Simulation summary

Task: estimate the DFT (r2SCAN) result for tetragonal AgCuHgSnTe4 in I-4.
Answer: net magnetic moment 0.00 μB per formula unit

Q: What does DFT (PBEsol) give for cubic triiron silicide in Pm-3n?
A: The net magnetic moment is 6.06 μB per formula unit.

Task: estimate the DFT (PBE) result for tetragonal Ce2CuAs4 in I-4m2.
Answer: net magnetic moment 0.00 μB per formula unit

Q: What does DFT (r2SCAN) give for cubic Co4AlSiO8 in F-43m (remark: another spin order may be lower)?
A: The net magnetic moment is 13.00 μB per formula unit.

Task: estimate the DFT (PBEsol) result for tetragonal CoCu3 in I4/mmm (remark: another spin order may be lower).
Answer: net magnetic moment 1.39 μB per formula unit

Task: estimate the r2SCAN+rVV10 result for tetragonal NaHf4Cu2Si4As2Se2Cl in I4/mmm.
Answer: net magnetic moment 0.00 μB per formula unit

Task: estimate the DFT (r2SCAN) result for tetragonal Ti2Tc3CoGe2 in P-4m2.
Answer: net magnetic moment 0.00 μB per formula unit

Task: estimate the hybrid DFT (HSE06) result for NaH2PO4 in Fdd2.
Answer: net magnetic moment 0.00 μB per formula unit